| formula | space group | method | remark | result |
|---|---|---|---|---|
| orthorhombic ReMo₃S₈ | Pmm2 | GFN1-xTB (tight binding) | doubtful: it relaxed to a cell whose proportions differ from the given one's by over 8% | volume of the conventional unit cell (Z = 1) 212.8 Å³ |
| rhombohedral PbGe₄Se₃Te₂ | R3m | PET-OMAD-S (machine-learned potential) | - | conventional cell volume (hexagonal axes) 742.2 Å³; number of atoms in the cell 30 |
| cubic HgLa₃ | Pm-3m | DFT-r2SCAN | - | cell volume V (4 atoms) 126.4 Å³; volume per atom 31.61 Å³ |
| calcite-type cadmium carbonate | - | DFT-r2SCAN | - | unit-cell volume (hexagonal axes) 345.0 Å³; number of formula units Z 6 |
| rhombohedral Ag₂AuNi | R3m | MACE-MPA-0 (machine-learned potential) | - | unit cell volume (hexagonal axes, 12 atoms) 196.2 Å³ |
| hexagonal Ag₂Ge₃ | P6₃/mmc | MS-PBEl | - | unit cell volume 196.7 Å³; number of formula units Z 2 |
| hexagonal HfGaP₂F | P-6m2 | r2SCAN+rVV10 | - | unit cell volume (5 atoms) 93.49 Å³ |
| HfTi6In | P-6m2 | DFT-PBEsol | - | unit-cell volume 142.0 Å³; number of atoms in the cell 8 |
| monoclinic RbTeSe | C2 | r2SCAN+rVV10 | - | cell volume V (12 atoms) 463.8 Å³ |
| monoclinic Bi₂ScS₄Br | C2/m | PET-MAD-S 1.6 (machine-learned potential) | - | unit cell volume (Z = 2) 399.8 Å³ |
| hexagonal ZnW₆SiSe₆ | P-6 | PET-OMAD-S (machine-learned potential) | - | unit cell volume (Z = 1) 257.4 Å³ |
| triclinic Si₃O₅ | P1 | r2SCAN+U | - | volume of the unit cell (8 atoms) 104.6 Å³; volume per atom 13.07 Å³ |
| cubic perovskite potassium magnesium fluoride | - | r2SCAN+rVV10 | - | conventional cell volume (5 atoms) 61.77 Å³; volume per atom 12.35 Å³ |
| orthorhombic ordered Cd₀.₂Hg₀.₄Zn₀.₄S | Imm2 | revTPSS | - | cell volume V (20 atoms) 466.0 Å³ |
| La3InO6 | R-3 | DFT-r2SCAN | - | conventional cell volume (hexagonal axes, Z = 6) 1014 Å³ |
| monoclinic NiBi₂S₅ | C2/m | r2SCAN+rVV10 | - | volume of the unit cell (32 atoms) 686.7 Å³ |